First-principles data

compound & symmetry & theory & magnon bandwidth [meV] \\
\hline
Ti-Nb-Sn compound Ti$_{3}$Nb$_{3}$Sn$_{2}$ & Pmm2, #25 & r2SCAN & 336 \\
RhTiRuSe$_{4}$ (rhodium titanium ruthenium selenide) & Cm, #8 & r2SCAN & 65 \\